A15 AuV₃, +1% [110] uniaxial strain by PBEsol+DMFT -> electronic heat capacity coefficient 38.448 mJ/(mol K²)